First-principles data

Ba2TiS4 in P2_1/c was studied in r²SCAN+rVV10 shifted to the HSE06 gap, where its index of refraction at 589 nm along a principal axis tilted 23° from a equals 2.43, its refractive index along the b axis at 589 nm equals 2.46 and its index of refraction at 589 nm for light polarized 46° from the c-axis equals 2.47.

HfS3 in P2_1/m (+3% uniaxial strain along [010]) was studied in rVV10, where its lowest zone-center optical phonon frequency (negative if imaginary) equals 68.30 cm⁻¹.

NaBa2AgO4 in P4/mmm was studied in HSE06, where its computed minimum direct band gap equals 2.38 eV and its computed band gap in the presence of spin-orbit coupling equals 2.37 eV.

a-Ta0.31Ti0.31Bi0.17Te0.21O2.07 was studied in r²SCAN+rVV10 (remark: a learned potential made the glass), where its average Born dynamical charge of bismuth equals 4.55 e, its average Born dynamical charge of oxygen equals -2.54 e, its average Born dynamical charge of tantalum equals 6.24 e, its average Born dynamical charge of tellurium equals 4.43 e and its average Born dynamical charge of titanium equals 5.07 e.

Within HSE06, IrGa4Al in I4/mcm is found to have an elastic stiffness c33 of 270.2 GPa, an elastic stiffness c44 of 20.19 GPa and a Poisson's ratio (Hill) of 0.331.

Within HSE06, SnSc2Se2Te2 in C2 (Imm2 order) is found to have a computed energy gap of 0.64 eV.

AlSiP in P3m1 was studied in r2SCAN, where its rms atomic displacement of aluminum per Cartesian direction at 0 K equals 0.051 Å, its rms atomic displacement of silicon per Cartesian direction at 0 K equals 0.049 Å and its rms atomic displacement of phosphorus per Cartesian direction at 0 K equals 0.048 Å.

Within r2SCAN, YRhSb in Pnma is found to have a L* (CIELAB colour) of 70, an a* coordinate in CIELAB color space of 1, a CIE 1976 b* coordinate of 0.00 and a CIELAB chroma C* of 1.

Within r²SCAN+rVV10 with HSE06 band edges, a sulfur monovacancy (V(S)) in BaTb2S4 in Pnma (site 4c at 0.48 0.25 0.28, in the growth that favours it most) (remark: further charges may be stable) is found to have an energy of defect formation with the Fermi level at the gap centre of -0.18 eV.

Within r2SCAN, Ca2NF in R-3m is found to have a convex hull distance ΔE_hull of 0.0 meV atom⁻¹, an energy of cohesion of 4.72 eV/atom and a mass density of 3.07 g/cc.

Within r2SCAN, YZn4 in I4/mmm is found to have a first-neighbor distance r(Zn–Zn) of 2.39 Å and a minimum Y–Zn interatomic distance of 3.16 Å.

A substitutional niobium impurity at the silicon site (Nb(Si)) in Ta2Si in I4/mcm (1 in 8) was studied in HSE06, where its DOS within ~0.4 eV of EF equals 0.546 states/eV per atom.

CaLa2Si2S2 in R-3m was studied in r2SCAN, where its formation enthalpy equals -1.72 eV/atom.

Within r2SCAN, SrCu2SiS4 in I-42m is found to have a V/N of 19.7 Å3/atom.

Within r2SCAN, Pd9AuAl2 in P4/mmm is found to have a DOS at the Fermi level of 0.77 per eV per atom.

Within r²SCAN+rVV10, C24H26N2O18 in P-1 is found to have an electron effective mass for density of states calculations of 6.6 mₑ, a Nc at 300 K of 4.3e+20 cm^-3, an energy separation to the next conduction band of 0.06 eV, a hole DOS effective mass of 20 mₑ, a Nv at 300 K of 2.3e+21 cm^-3 and an energy separation ΔE to the next valence band of 0.12 eV.

Within HSE06, KPbTbBr6 in P-31c (remark: 4f levels left out) is found to have a computed minimum direct band gap of 5.15 eV.

C5H6N2O4 in P-1 (+3% biaxial strain in the (010) plane, other dimensions held) was studied in DD-RSH-CAM, where its computed energy gap equals 7.86 eV.

Within r²SCAN+rVV10, Cs3CuBr5 in Ibam is found to have a convex hull distance ΔE_hull of 22 meV atom⁻¹, an energy of cohesion of 3.06 eV/atom and a mass density of 4.22 g/cc.

Ba6Pd2Cu in C2/m was studied in r²SCAN+rVV10, where its magnetic moment equals 0.07 Bohr magnetons per atom.

Within r2SCAN, AgScZrS4 in Imma is found to have an rms displacement of Zr along the a axis at 298 K of 0.094 Å, an rms displacement of Zr along the b axis at 298 K of 0.114 Å, a √⟨u_c²⟩ of Zr at 298 K of 0.098 Å, an rms displacement of S along the a axis at 298 K of 0.096 Å, an rms displacement of S along the b axis at 298 K of 0.100 Å and a √⟨u_c²⟩ of S at 298 K of 0.095 Å.

Within r2SCAN, a (100)-oriented ordered Sc2Se0.5S2.5 surface in C2/m (top layer Sc, then 2 S) is found to have a half the trace of the surface stress tensor (tensile positive) of 0.1 N/m.

Within r²SCAN+rVV10 with HSE06 band edges, calcium ferrite-type SrIn2O4(001)/tetragonal BaTe2(112) is found to have a valence-band edge of SrIn2O4 above that of BaTe2 of -2.89 eV and a conduction-band edge of SrIn2O4 above that of BaTe2 of -0.48 eV.

Within r2SCAN, PtCd2Ga in P6_3/mmc is found to have a Bader partial charge averaged over Pt sites of -1.23 e, a Bader partial charge averaged over Cd sites of 0.38 e and a Bader partial charge averaged over Ga sites of 0.46 e.